Computed values

We ran r2SCAN+D3(BJ) on orthorhombic Br<sub>2</sub>OTe (space group #29) (remark: doubtful: it relaxed to a cell whose proportions differ from the given one's by over 8%) and found that its cell volume V (Z = 4) is 418.1 Å³.
When Mg2Hg2S3Se (space group R3m) is calculated with r²SCAN, the cell volume V (hexagonal axes, 24 atoms) is 603.2 Å³.
We ran GGA-PBE on cubic Mn (space group #225) (remark: doubtful) and found that its unit cell volume (4 atoms) is 43.24 Å³.
We ran r²SCAN on monoclinic Cd<sub>2</sub>IrSr<sub>2</sub> (space group #12) and found that its unit cell volume is 569.4 Å³, its number of atoms in the cell is 20 and its volume per atom is 28.47 Å³.
We ran GGA-PBEsol on CdZn5O6 (space group P3m1) and found that its unit-cell volume is 148.9 Å³, its number of formula units Z is 1 and its volume per atom is 12.41 Å³.
When trigonal AlF<sub>4</sub>H<sub>2</sub>NaSr (space group #143) is calculated with r2SCAN+rVV10, the unit cell volume (Z = 3) is 313.5 Å³.
When tetragonal C<sub>3</sub>NbSi<sub>2</sub> (space group #119) is calculated with PET-OMAD-S (machine-learned potential), the unit cell volume (12 atoms) is 138.8 Å³.
When tetragonal CuIr<sub>4</sub>La<sub>2</sub>Si<sub>3</sub> (space group #115) is calculated with r²SCAN, the conventional cell volume is 175.8 Å³ and the number of atoms in the cell is 10.
We ran r²SCAN on cubic Mg<sub>2</sub>Y (space group #227) and found that its volume of the conventional unit cell (24 atoms) is 625.0 Å³ and its volume per atom is 26.04 Å³.
When L10 InMg is calculated with r²SCAN, the unit cell volume (2 atoms) is 45.36 Å³ and the volume per atom is 22.68 Å³.
When monoclinic MnP<sub>5</sub>Sc<sub>3</sub>Ti (space group #6) is calculated with r2SCAN+rVV10, the cell volume V is 696.8 Å³ and the number of atoms in the cell is 40.
We ran r²SCAN on hexagonal GaHPRb (space group #186) and found that its conventional cell volume (Z = 2) is 171.8 Å³.
When tetragonal At<sub>2</sub>Mg (space group #122) is calculated with HSE, the volume of the conventional unit cell (Z = 4) is 578.6 Å³.
When Ca3Cu2Ag4 (space group C2/m) is calculated with r²SCAN, the cell volume is 389.7 Å³ and the number of formula units Z is 2.
When LiYC (space group F-43m) is calculated with r²SCAN, the unit cell volume is 182.9 Å³, the number of formula units Z is 4 and the volume per atom is 15.24 Å³.
When WNb2ReS8 (space group No. 25) is calculated with rev-vdW-DF2, the cell volume (12 atoms) is 220.7 Å³.
When rhombohedral BiS<sub>4</sub>SbSn (space group #160) is calculated with LDA, the unit cell volume (hexagonal axes) is 492.3 Å³ and the number of formula units Z is 3.
We ran optB86b-vdW on rhombohedral CaO<sub>3</sub>Sn (space group #148) and found that its cell volume V (hexagonal axes) is 404.1 Å³ and its number of atoms in the cell is 30.
We ran r2SCAN+rVV10 on RbH (space group Pm-3m) and found that its cell volume V (Z = 1) is 44.26 Å³ and its volume per atom is 22.13 Å³.
When NiAs-type PtSb is calculated with r²SCAN, the volume of the unit cell (4 atoms) is 83.60 Å³ and the volume per atom is 20.90 Å³.
We ran SevenNet-l3i5 (machine-learned potential) on trigonal Ba<sub>3</sub>Nb<sub>2</sub>O<sub>9</sub>Ti (space group #164) and found that its volume of the conventional unit cell (Z = 1) is 209.3 Å³.
When orthorhombic Au<sub>2</sub>BaSe<sub>4</sub>Sn (space group #23) is calculated with PET-MAD-S 1.6 (machine-learned potential), the volume of the unit cell (Z = 2) is 467.2 Å³ and the volume per atom is 29.20 Å³.
We ran r2SCAN+rVV10 on EuBi3O4Cl3 (space group I4mm) and found that its volume of the conventional unit cell (22 atoms) is 408.8 Å³.
When LiMg3 (space group Fm-3m) is calculated with PET-OMAD-S (machine-learned potential), the unit cell volume (Z = 4) is 340.0 Å³.
When orthorhombic CrSe<sub>3</sub>Tb (space group #62) is calculated with r²SCAN, the unit cell volume is 431.0 Å³ and the number of atoms in the cell is 20.
We ran r²SCAN on Gd2Si4CN6 (space group P21/c) and found that its volume of the unit cell is 616.2 Å³ and its number of formula units Z is 4.
When cubic AuGeLi<sub>2</sub> (space group #216) is calculated with PET-OMat-S (machine-learned potential), the cell volume V (Z = 4) is 244.4 Å³ and the volume per atom is 15.27 Å³.
When Pd2GeSi (space group Pm) is calculated with PET-OMat-S (machine-learned potential), the volume of the unit cell is 183.6 Å³, the number of formula units Z is 3 and the volume per atom is 15.30 Å³.
We ran r²SCAN on CaNi3P2 (space group C2/m) and found that its unit cell volume (36 atoms) is 482.0 Å³.
When Ba2AlSnAs (space group P21/m) is calculated with GGA-PBEsol, the volume of the conventional unit cell is 347.6 Å³ and the number of formula units Z is 2.
We ran PET-MAD-S 1.6 (machine-learned potential) on monoclinic Hf<sub>3</sub>N<sub>6</sub>Sc<sub>2</sub>Y (space group #12) and found that its volume of the conventional unit cell (Z = 2) is 288.3 Å³ and its volume per atom is 12.01 Å³.
When L12 CrPd<sub>3</sub> (space group #221) is calculated with HSE (remark: doubtful), the unit cell volume (Z = 1) is 59.87 Å³ and the volume per atom is 14.97 Å³.